Simulation summary

| compound | space group | functional | real part of the dielectric function at 633 nm | optical dielectric constant (imaginary part, 633 nm) |
|---|---|---|---|---|
| Pd8ZnBi2 | #12 | r2SCAN meta-GGA | -6.6 | 20 |
| LaIr2Ge2 | I4/mmm | r2SCAN meta-GGA | 7.5 | 16 |
| CoNi4Ga5 | #123 | r2SCAN meta-GGA | 0.51 | 9.9 |
| ZrIr4Zn2Ge | #123 | r2SCAN meta-GGA | 4.6 | 18 |
| CaLa2Ni4Al2 | #12 | r2SCAN meta-GGA | -1.9 | 18 |
| TaNb6Mo2 | #12 | r2SCAN meta-GGA | -2.9 | 23 |
| LaRhCuGa2 | #119 | r2SCAN meta-GGA | -5.0 | 12 |
| MnCoAl2 | #123 | r2SCAN meta-GGA | 1.1 | 14 |
| Ba3Sr2Au4Zn2 | #164 | r2SCAN+rVV10 | -10 | 9.0 |
| Mg8RuCu2 | #71 | r2SCAN meta-GGA | -9.1 | 24 |
| SrCu4Si2 | #65 | r2SCAN meta-GGA | -4.5 | 10 |
| Zr2PdCu2 | P4/mbm | r2SCAN meta-GGA | -1.2 | 16 |
| Y2Pt3Si5 | #72 | r2SCAN meta-GGA | 4.9 | 17 |
| Pt9Ga2Sb | P4/mmm | r2SCAN meta-GGA | 16 | 42 |
| BaRhSn | #198 | r2SCAN meta-GGA | -0.35 | 18 |
| LaAc3N4 | #65 | r2SCAN meta-GGA | 6.2 | 3.3 |
| Y3NbRu4 | #123 | r2SCAN meta-GGA | 2.6 | 19 |
| Ta2Nb5Sn | #139 | r2SCAN meta-GGA | -8.2 | 20 |
| Y2NiAu3Al4 | #115 | r2SCAN meta-GGA | -5.5 | 11 |
| TiRh4Zn2In | P4/mmm | r2SCAN meta-GGA | 7.8 | 26 |
| Ca4Ag5Zn2 | #10 | r2SCAN meta-GGA | -12 | 11 |
| Ca2MgAu4Si3 | P-4m2 | r2SCAN meta-GGA | -3.4 | 11 |
| Sr2Ag17 | R-3m | r2SCAN meta-GGA | -17 | 4.8 |
| Ta5Ga | #65 | r2SCAN meta-GGA | -0.88 | 26 |
| LaRh2Cu2B | #35 | r2SCAN meta-GGA | -0.82 | 19 |
| MgRhGe | #129 | r2SCAN meta-GGA | 1.7 | 17 |
| La2NiPt3Sn4 | #115 | r2SCAN meta-GGA | -1.4 | 15 |
| La2NiPN | P21/m | r2SCAN meta-GGA | 7.4 | 11 |
| Sr3Pt8Ag | #160 | r2SCAN meta-GGA | -8.5 | 20 |
| YAu3Ga3 | P21/m | r2SCAN meta-GGA | -4.0 | 24 |
| SrPdSn3 | #107 | r2SCAN meta-GGA | 0.51 | 23 |
| ZrBi | #63 | r2SCAN meta-GGA | 7.3 | 22 |